DFT results

Compound & Symmetry & Case & Functional & Remark & Wavenumber of the lowest-lying optical phonon at the Brillouin zone centre (negative if imaginary) [1/cm] \\
\hline
Al$_{5}$PN$_{2}$Sb$_{2}$ & Imm2 & - & PET-OMat-S (machine-learned potential) & - & 59.03 \\
V$_{2}$TiCN$_{2}$ & I4mm & - & PET-OMAD-S (machine-learned potential) & - & 189.0 \\
half-Heusler CoMnTe & - & - & GGA-PBEsol & - & 186.4 \\
montroydite (HgO) & - & +2% biaxial strain in the (001) plane, other dimensions held & PBEsol+D3(BJ) & doubtful: it relaxed to a cell whose proportions differ from the given one's by over 8% & 51.58 \\